{"compound": "ZrPtPd2", "space_group": "P4/mmm", "method": "GGA-PBEsol", "volume [Å³/atom]": 15.7}
{"compound": "Sr2Ni7P4", "space_group": "Pmn21", "method": "r²SCAN", "volume [Å³/atom]": 14.6}
{"compound": "PuMnRbS3", "space_group": "No. 63", "method": "r2SCAN+rVV10", "volume [Å³/atom]": 26.5}
{"compound": "Ni6FeCo2", "space_group": "No. 12", "method": "HSE", "volume [Å³/atom]": 11.3}
{"compound": "IrPtSe4", "space_group": "No. 10", "method": "r2SCAN+rVV10", "volume [Å³/atom]": 20.1}
{"compound": "NiYGe", "space_group": "No. 129", "method": "MACE-MPA-0 (machine-learned potential)", "volume [Å³/atom]": 18.6}
{"compound": "Cu2Cd0.75Mn0.25SnS4", "space_group": "I-42m", "system": "random alloy", "method": "r²SCAN", "volume [Å³/atom]": 21.0}
{"compound": "ZrMgN2", "space_group": "No. 141", "method": "r²SCAN", "volume [Å³/atom]": 11.4}